Formula; Symmetry; Theory; Remark; Result
cubic Zn₆Cr₆B; Fd3̄m; GGA-PBE; -; "cell volume (Z = 8) 1394 Å³; volume per atom 13.40 Å³"
orthorhombic YLaO₂I₂; Imma; r2SCAN+D3(BJ); -; "cell volume 604.4 Å³; number of atoms in the cell 24"
RbSb2; C2/m; GGA-PBE; -; cell volume (Z = 4) 506.5 Å³
monoclinic GeSi₂N₄; P2₁/m; GGA-PBE; -; cell volume (Z = 2) 159.6 Å³
La2NbAsO8; I-4m2; WC; -; "cell volume 378.7 Å³; number of atoms in the cell 24"
orthorhombic Li₃ClI₂; Imm2; r2SCAN+SOC; -; "cell volume (12 atoms) 339.9 Å³; volume per atom 28.33 Å³"
cubic V₄NbZr; F4̄3m; vdW-DF3-opt2; -; "cell volume 371.4 Å³; number of atoms in the cell 24"
Sn2S; P63/mmc; HSE12; -; "cell volume (Z = 2) 144.5 Å³; volume per atom 24.09 Å³"
orthorhombic PdMo₅TiTa; Immm; GGA-PBEsol; -; "cell volume 246.8 Å³; number of formula units Z 2"
α-VSr₂O₄; -; CHGNet 0.3.0 (machine-learned potential); -; cell volume (14 atoms) 191.7 Å³
MnFe2PdCo2; P4mm; GGA-PBEsol; doubtful: it relaxed to a cell whose proportions differ from the given one's by over 8%; "cell volume 71.89 Å³; number of formula units Z 1"
tetragonal CoFeW₄B₄; P4/mnc; r²SCAN; -; "cell volume 207.6 Å³; number of formula units Z 2"